Simulation summary

compound & space group & case & functional & result & experimental value \\
\hline
Ni2RhSe4 & Imma & - & r²SCAN & formation energy relative to the convex hull 0.0 meV atom⁻¹; cohesive energy (E_coh) 3.98 eV/atom; total density of states (TDOS) at EF 0.48 per eV per atom; unenhanced Sommerfeld coefficient γ 7.91 mJ/(mol K²); D_calc 6.97 g/cm³ & - \\
Ti2CuAl3 & P63/mmc & (10-10) surface, 4.4 Å film & PBEsol+DMFT & Sommerfeld coefficient γ 29.118 mJ/(mol K²) & - \\
Rb3Mn2Br8 & R-3m & - & r2SCAN+U+rVV10 & formation energy relative to the convex hull 82 meV atom⁻¹; total density of states (TDOS) at EF 0.58 per eV per atom; unenhanced Sommerfeld coefficient γ 17.9 mJ/(mol K²); D_calc 3.69 g/cm³ & - \\
Ti3Bi & Pm-3n & - & r²SCAN & formation energy relative to the convex hull 2 meV atom⁻¹; cohesive energy (E_coh) 4.27 eV/atom; total density of states (TDOS) at EF 0.52 per eV per atom; unenhanced Sommerfeld coefficient γ 4.96 mJ/(mol K²); D_calc 7.81 g/cm³; E_form (SOC) -0.151 eV/atom & - \\
Ti3CoIr2 & P4/mmm & - & r²SCAN & formation energy relative to the convex hull 47 meV atom⁻¹; cohesive energy (E_coh) 6.27 eV/atom; total density of states (TDOS) at EF 0.69 per eV per atom; unenhanced Sommerfeld coefficient γ 9.72 mJ/(mol K²); D_calc 11.3 g/cm³; E_form (SOC) -0.757 eV/atom & - \\
Ca2Pd2AsP & Cm & - & PBEsol+DMFT & Sommerfeld coefficient γ 6.726 mJ/(mol K²) & - \\
La2In8Ga & P4/mmm & - & r²SCAN & formation energy relative to the convex hull 45 meV atom⁻¹; cohesive energy (E_coh) 3.12 eV/atom; total density of states (TDOS) at EF 0.40 per eV per atom; unenhanced Sommerfeld coefficient γ 10.2 mJ/(mol K²); D_calc 7.17 g/cm³ & - \\
NbS2 & P6_3mc & - & PBEsol+DMFT & Sommerfeld coefficient γ 5.187 mJ/(mol K²) & NbS2 (2H, P63/mmc): Sommerfeld coefficient 18 mJ/(mol K²) (approximate value) \\
CaNiGa2 & Cmcm & - & r²SCAN & vibrational entropy at 50 K 12.4 J/(mol K); vibrational entropy at 100 K 45.6 J/(mol K); vibrational entropy at 200 K 100.4 J/(mol K); vibrational entropy at 298 K 137.2 J/(mol K); vibrational entropy at 600 K 205.2 J/(mol K); vibrational entropy at 1000 K 255.6 J/(mol K) & - \\
Hf2Ge & I4/mcm & - & r²SCAN & vibrational entropy at 50 K 9.9 J/(mol K); vibrational entropy at 100 K 36.6 J/(mol K); vibrational entropy at 200 K 78.6 J/(mol K); vibrational entropy at 298 K 106.5 J/(mol K); vibrational entropy at 600 K 157.5 J/(mol K); vibrational entropy at 1000 K 195.6 J/(mol K) & - \\
Sr3RhAg2 & Pnma & - & r²SCAN & formation energy relative to the convex hull 16 meV atom⁻¹; cohesive energy (E_coh) 3.02 eV/atom; total density of states (TDOS) at EF 0.65 per eV per atom; unenhanced Sommerfeld coefficient γ 9.24 mJ/(mol K²); D_calc 5.33 g/cm³ & - \\
Ho2CoGa8 & P4/mmm & - & r²SCAN & formation energy relative to the convex hull 9 meV atom⁻¹; total density of states (TDOS) at EF 0.32 per eV per atom; unenhanced Sommerfeld coefficient γ 8.4 mJ/(mol K²); D_calc 8.19 g/cm³ & - \\